DFT results

When sodium lutetium sulfide (NaLuS<sub>2</sub>) (R-3m, #166) is calculated with GGA-PBEsol, the enthalpy of formation is -1.8 eV/atom.

We ran HSE06 with spin–orbit coupling on hole transport in Y<sub>3</sub>CuGeSe<sub>7</sub> (P6<sub>3</sub>, #173) and found that its Seebeck coefficient (1e+18 cm⁻³ doping, 600 K) is 582 μV/K, its Seebeck coefficient (1e+19 cm⁻³ doping, 600 K) is 386 μV/K, its Seebeck coefficient (1e+20 cm⁻³ doping, 600 K) is 204 μV/K and its Seebeck coefficient (1e+21 cm⁻³ doping, 600 K) is 70 μV/K.

When BaMgAsF (P4/nmm, #129) is calculated with DD-RSH-CAM, the computed bandgap is 2.6 eV.

We ran r2SCAN meta-GGA on Ti<sub>2</sub>V<sub>2</sub>N<sub>3</sub> (C2/m, #12) and found that its magnetic moment at the Ti site is -0.04 μB and its magnetic moment at the V site is 0.26 μB.

When CdCN<sub>2</sub>(11-20)/ZnO(11-20) is calculated with r2SCAN+rVV10, the work of separation (WoS) is 1.01 J m-2, the minimum interfacial distance is 2.07 angstrom and the dipole-induced potential shift at the interface is -1.39 eV.

When InTaO4 (Cmmm) is calculated with HISS, the computed bandgap is 5.1 eV.

When Mo<sub>2</sub>N(100)/BaF<sub>2</sub>(111) is calculated with r2SCAN+rVV10, the minimum interfacial distance is 2.28 angstrom and the dipole-induced potential shift at the interface is 1.71 eV.

We ran HSE06 hybrid DFT on KGe<sub>3</sub>TaO<sub>9</sub> (P-6c2, #188) and found that its clamped-ion dielectric permittivity ε(∞) is 2.87, its index of refraction (n) is 1.70, its birefringence δ is 0.071, its reflectance R (hν < E<sub>g</sub>) is 0.067 and its optical polarizability is 19.8 Å³ per formula unit.

When a (101) slab of terbium thiophosphate (TbPS<sub>4</sub>) (I4<sub>1</sub>/acd, #142) (outermost layer 3 S, subsurface Tb<sub>2</sub>S<sub>2</sub>, from the bulk band edges) is calculated with r2SCAN meta-GGA (remark: 4f levels left out), the E<sub>vac</sub> − E<sub>CBM</sub> is 3.7 eV.

When MnSb3(PO4)6 (P1) is calculated with r2SCAN+U, the modulus of rigidity is 38.2 GPa, the elastic modulus is 97.3 GPa, the Poisson's ratio (μ) is 0.27, the mass density is 3.71 g/cm³, the B is 71.5 GPa and the universal anisotropy index A^U is 0.82.

We ran r2SCAN meta-GGA on La<sub>3</sub>Ga<sub>2</sub>Al<sub>3</sub>O<sub>12</sub> (I4<sub>1</sub>/acd, #142) (temperature: 300) and found that its lattice thermal conductivity κ<sub>L</sub> in the c direction at 300 K from the phonon BTE with the r2SCAN functional is 7.77 W/(m K).

We ran r2SCAN+rVV10 on Ni<sub>3</sub>TeSe (P2<sub>1</sub>/m, #11) and found that its enthalpy of formation is -0.2 eV/atom.